Simulation summary

Task: estimate the r2SCAN+rVV10 result for Ccce AuSn4(001) on P-4m2 InGaP2(100) [zincblende (110)] (remark: this method failed a lab check: work of separation).
Answer: interface separation energy 0.94 J m⁻²

Q: What does r²SCAN give for SrMg2N2 [P-3m1, #164]?
A: The volume is 14.3 Å^3/atom.

Q: What does Boltzmann equation in r2SCAN+U give for V2SiO4 [Fd-3m] (temperature: 300)?
A: The mean fractional linewidth ⟨Γ/ω⟩ at T = 300 K from the r2SCAN+U phonon Boltzmann equation is 0.70 % and the wave-like tunneling fraction of the lattice thermal conductivity at 300 K from the Boltzmann transport equation with r2SCAN+U is 1.66 %.

Task: estimate the r2SCAN+rVV10 result for CsBaPuCl6 [P-31c, #163].
Answer: energy offset ΔE to the next same-spin valence band 0.00 eV and E_VBM − E_VBM(opposite spin) 2.64 eV

Q: What does r2SCAN+rVV10 give for the MgAl2O4 (111)/MoSe2 (0001) interface?
A: The interface separation energy is 0.76 J m⁻², the shortest distance across the interface is 2.43 Å and the interface dipole barrier is -0.52 eV.

Q: What does r²SCAN give for TiV2C3 [C2/m, #12]?
A: The bulk modulus B0 is 302 GPa.

Task: estimate the r2SCAN + spin-orbit coupling result for CrB-type strontium monogermanide (remark: The undoped crystal's own electrons and holes change the coefficient by 10 μV/K or more up to 10²¹ per cm³ at 300 K, up to 10²¹ at 600 K and up to 10²¹ at 900 K, and the second set's often at heavier doping and lower temperature too. Those values, of which some even have their sign reversed, hang on the overlap, and on giving electrons and holes the same relaxation time. r2SCAN can close a real gap).
Answer: σ/τ (undoped, 300 K) 140 ×10¹⁸ per Ω m s, σ/τ (undoped, 600 K) 140 ×10¹⁸ per Ω m s and σ/τ (undoped, 900 K) 140 ×10¹⁸ per Ω m s

Task: estimate the r²SCAN result for Fr3CuF6 [P-1].
Answer: average QTAIM atomic volume of Fr 38.3 Å^3, average QTAIM atomic volume of Cu 7.1 Å^3 and average QTAIM atomic volume of F 15.5 Å^3

Task: estimate the r²SCAN result for MgCo4Sn6 [I-42m, #121].
Answer: dNN(Co–Sn) 2.49 Å and dNN(Mg–Co) 3.10 Å

Q: What does r²SCAN give for Ni4CuGa3 [P4/mmm]?
A: The resistivity × MFP, worst axis is 9.73 ×10⁻¹⁶ Ω m².

Task: estimate the r2SCAN with HSE06 band edges result for a molybdenum atom occupying a vanadium lattice site (Mo_V) in CaZrV2O8 [I-4m2, #119] (2b position, fractional coordinates 0, 0, 0.5) (remark: further charges may be stable).
Answer: FWHM at 300 K of the luminescence from hole capture by a centre of charge 0 0.72 eV

Q: What does r²SCAN give for C14H9Cl2N [P-1, #2]?
A: The non-SOC r2SCAN band gap is 2.69 eV.